First-principles data

At the r²SCAN, for the best-conducting or the mean polarisation level, Ca7Sb3O2 (Cmmm) (remark: above a zero of ε1 at 1.21 eV that is too damped to count) shows a lowest plasmon energy ħω_p (highest-conductivity or averaged polarization) of 9.15 eV.
At the r²SCAN, for the best-conducting or the mean polarisation level, intermetallic LaMg7Al5 (Imm2, orthorhombic) shows a lowest plasmon energy ħω_p (highest-conductivity or averaged polarization) of 12.66 eV.
According to r²SCAN, for the best-conducting or the mean polarisation, intermetallic CaAuSn (F-43m, cubic) (remark: above a zero of ε1 at 1.62 eV that is too damped to count) has a lowest plasmon energy ħω_p (highest-conductivity or averaged polarization) of 3.64 eV.
At the r²SCAN+rVV10, for the best-conducting or the mean polarisation level, Bi9Te (bismuth telluride) (Pmma, orthorhombic) shows a lowest plasmon energy ħω_p (highest-conductivity or averaged polarization) of 5.25 eV.
According to r²SCAN, for the best-conducting or the mean polarisation, Pr3HfSb5 (praseodymium hafnium antimonide) (P6_3/mcm, hexagonal) (remark: above a zero of ε1 at 1.15 eV that is too damped to count) has a lowest plasmon energy ħω_p (highest-conductivity or averaged polarization) of 14.93 eV.
At the r²SCAN, for the best-conducting or the mean polarisation level, MoGeSi (I4mm, tetragonal) (remark: above a zero of ε1 at 0.44 eV that is too damped to count) shows a lowest plasmon energy ħω_p (highest-conductivity or averaged polarization) of 20.49 eV.
At the r²SCAN, for the best-conducting or the mean polarisation level, Ba2Au7In12 (P-6) shows a lowest plasmon energy ħω_p (highest-conductivity or averaged polarization) of 10.73 eV.
At the r²SCAN, for the best-conducting or the mean polarisation level, HfCrSi (Pnma) (remark: above a zero of ε1 at 1.76 eV that is too damped to count) shows a lowest plasmon energy ħω_p (highest-conductivity or averaged polarization) of 18.87 eV.
According to r²SCAN, for the best-conducting or the mean polarisation, Sn3Sb2Te2 (R-3m, rhombohedral) has a lowest plasmon energy ħω_p (highest-conductivity or averaged polarization) of 14.93 eV.
At the r²SCAN+rVV10, for the best-conducting or the mean polarisation level, Ba2InO (barium indium oxide) (Cmcm, orthorhombic) (remark: above a zero of ε1 at 2.85 eV that is too damped to count) shows a lowest plasmon energy ħω_p (highest-conductivity or averaged polarization) of 9.00 eV.
According to r²SCAN, for the best-conducting or the mean polarisation, La2AcPo3 (P-3m1, trigonal) (remark: above a zero of ε1 at 1.99 eV that is too damped to count) has a lowest plasmon energy ħω_p (highest-conductivity or averaged polarization) of 10.17 eV.